{"compound": "CuCr2O6", "space_group": "P-1", "method": "HSE", "computed bandgap energy [eV]": 2.18}
{"compound": "Y2AuSi2", "space_group": "#127", "method": "r²SCAN", "yttrium 4d occupation number per atom": 2.2, "DOS-weighted average of E − EF over occupied Y 4d states [eV]": -2.32, "gold 5d occupation number per atom": 9.5, "DOS-weighted average of E − EF over occupied Au 5d states [eV]": -4.98, "silicon 3p occupation number per atom": 3.0, "DOS-weighted average of E − EF over occupied Si 3p states [eV]": -3.04}
{"compound": "orthorhombic LaGaO3", "space_group": "#62", "system": "N_O, defect on 8d at 0.23, 0.54, 0.73, under the growth conditions where it forms most easily", "method": "r2SCAN with HSE06 band edges", "formation energy for EF in the middle of the band gap [eV]": 2.08}
{"compound": "Sc2AsTe", "space_group": "#194", "method": "PBEsol+SOC", "ρ (I ∥ a) at 300 K [μΩ cm]": 17, "c-axis resistivity at 300 K [μΩ cm]": 150}
{"compound": "high-pressure clinoenstatite (MgSiO3)", "system": "calculated at 300 K", "method": "r²SCAN", "median vg (heat carriers, highest-κ direction) [km/s]": 4.2, "median phonon scattering time for heat-carrying modes in the direction of best heat conduction [ps]": 6.7}
{"compound": "hexagonal antiperovskite Ba3SbN", "system": "C_N", "method": "r2SCAN+rVV10 with HSE06 band edges", "free-to-bound emission linewidth at 300 K (hole capture in charge state -1) [eV]": 0.33}
{"compound": "Cd4ZnSe2Te3", "space_group": "#5", "system": "Sb_Te (site 3 of 3), 1 of 9 replaced", "method": "HSE", "computed occupied-unoccupied gap [eV]": 0.212, "total spin magnetic moment of the cell [μ_B]": 1, "largest atomic spin magnetic moment [μ_B]": 0.238}
{"compound": "CsHoCoSe3", "space_group": "Cmcm", "method": "r2SCAN+rVV10", "elastic shear modulus [GPa]": 18.9, "Young's modulus [GPa]": 46.9, "Poisson's ratio ν": 0.24, "ρ [g/cm3]": 5.69, "bulk modulus (K) [GPa]": 28.9, "AU": 0.96}
{"compound": "FePdSbO5", "space_group": "#74", "method": "r2SCAN+U+rVV10", "computed bandgap energy [eV]": 1.32}
{"compound": "C14H12CdN6O6", "space_group": "#14", "method": "r2SCAN+rVV10", "valence-band separation Ev1 − Ev2 [eV]": 0.00}
{"compound": "Ba2Co(AsO4)2", "space_group": "P-1", "method": "r2SCAN+U", "per-axis rms displacement of Ba atoms from equilibrium at 298 K [Å]": 0.099, "per-axis rms displacement of Co atoms from equilibrium at 298 K [Å]": 0.094, "per-axis rms displacement of As atoms from equilibrium at 298 K [Å]": 0.084, "per-axis rms displacement of O atoms from equilibrium at 298 K [Å]": 0.113}
{"compound": "HfZrS3Se", "space_group": "#8", "method": "rVV10", "lowest zone-center optical phonon frequency (negative if imaginary) [cm-1]": 57.42}
{"compound": "LiScNiGe", "space_group": "F-43m", "method": "GGA-PBEsol", "remark": "without LO-TO splitting", "top zone-centre optical mode [cm-1]": 435}
{"compound": "Fe3Ti(PO4)6", "space_group": "#146", "method": "r2SCAN+U", "Drude plasma frequency [eV]": 0.32, "root mean square (RMS) electron velocity on the Fermi surface [×10⁵ m/s]": 0.54, "ρλ [×10⁻¹⁶ Ω m²]": 283, "minimum unscreened plasma frequency [eV]": 0.22, "plasma frequency along the direction where it is highest [eV]": 0.36, "best-axis ρλ [×10⁻¹⁶ Ω m²]": 232}
{"compound": "CdGaAlS4", "space_group": "#82", "method": "r²SCAN", "energy above the hull (EAH) [meV/atom]": 2, "cohesive energy Ec [eV/atom]": 3.76, "ρ [g/cm3]": 3.51}
{"compound": "GdCu2O4", "space_group": "#15", "method": "r²SCAN", "bulk elastic modulus [GPa]": 172}